Simulation summary

| Crystal | Space group | Case | Theory | Remark | Result |
|---|---|---|---|---|---|
| Lu2Mo2C3 | C2/m | - | DFT-r2SCAN | - | bulk modulus 173 GPa |
| Co4ZnAl5 | P4/mmm | - | DFT-r2SCAN | - | magnetic moment per atom 0.00 Bohr magnetons per atom |
| malayaite (CaSnSiO5) | - | conduction electrons | r2SCAN with spin–orbit coupling | - | maximum power factor per unit relaxation time (PF/τ) at 300 K 2.7 ×10¹⁰ W/(m K² s); maximum power factor per unit relaxation time (PF/τ) at 600 K 7.5 ×10¹⁰ W/(m K² s); maximum power factor per unit relaxation time (PF/τ) at 900 K 13 ×10¹⁰ W/(m K² s) |
| TbZn3 | Pnma | - | DFT-r2SCAN | - | Drude plasma frequency 3.66 eV; square root of the mean-square Fermi velocity 4.66 ×10⁵ m/s; ρλ 18.0 ×10⁻¹⁶ Ω m²; smallest principal plasma frequency 3.26 eV; max. plasma freq. 4.01 eV; best-axis ρλ 14.6 ×10⁻¹⁶ Ω m² |
| Bi2W2O9 | Pbcn | point defect Sn(Bi) | r2SCAN with HSE06 band edges | - | PL FWHM (300 K, hole capture, initial charge -1) 0.63 eV |
| Ag2TiF6 (silver hexafluorotitanate) | P-31m | - | DD-PBE0 | - | calculated min. direct gap 5.620 eV |
| Zr2P | Pnma | - | DFT-r2SCAN | metallic, and in good metals electrons carry most of the heat | K/G 2.05; longitudinal sound velocity 5.79 km/s; transverse sound velocity 3.14 km/s; average sound velocity 3.51 km/s; characteristic Debye temperature Θ 393 K; minimum lattice thermal conductivity κ_min 0.95 W/(m K) |
| Sr3Ga2Ge4 | C2/m | - | DFT-r2SCAN | - | avg. Im ε_inter for λ from 800 to 2500 nm 11 |
| R-3m Sb2Te2Se(0001) on P42/mnm SnO2(101) | - | - | r2SCAN+rVV10 with HSE06 band edges | - | valence-band edge of Sb2Te2Se above that of SnO2 2.96 eV; conduction-band edge of Sb2Te2Se above that of SnO2 0.311 eV |
| RbHoMgCl6 | P-31c | - | r2SCAN+rVV10 | - | electron eff. mass (ab plane) 2.3 mₑ; electron effective mass along c 22 mₑ |
| Ba2Bi2CuMgF14 | C2/c | - | DFT-r2SCAN | - | calculated Eg 1.93 eV |
| Na2AcTcN4 | Pmn2_1 | - | r2SCAN with spin–orbit coupling | - | spin splitting of the valence band 4 meV; linear spin-splitting coefficient for holes 0.09 eV Å; spin splitting of the conduction band 37 meV |